Calculations on Sc5NCl8 in C2/m with r²SCAN yield a unit-cell volume (28 atoms) of 578.8 Å³.
Calculations on Ca3GeO4(O2) in Cmc2_1 with r2SCAN+rVV10 yield a unit-cell volume of 519.6 Å³ and a number of formula units Z of 4.
Calculations on KAlSeTe in P222_1 with HSE yield a unit-cell volume (Z = 4) of 524.4 Å³.
Calculations on BeReN3 in C2/m with r²SCAN yield a unit-cell volume of 453.6 Å³, a number of atoms in the cell of 20 and a volume per atom of 22.68 Å³.